Task: estimate the HISS result for the (110) surface of MgNb2Rh3 [P4/mmm] (6.2 Å film) (remark: doubtful: it includes the strain energy of another functional's geometry).
Answer: γ_surf 2.16 J/m2

Q: What does PBEsol give for the (100) facet of Ti2NbB4 [Immm] (7.6 Å thick)?
A: The γ_surf is 3.70 J/m2.

Q: What does WC give for the (010) surface of La6SbTe3S2 [C2/m] (19.6 Å film) (remark: doubtful: it includes the strain energy of another functional's geometry)?
A: The γ_surf is 0.98 J/m2.

Q: What does PET-OMat-S (machine-learned potential) give for the (100) surface of Ti2Co2Pd [P4/mbm] (10.1 Å film)?
A: The γ_surf is 1.96 J/m2.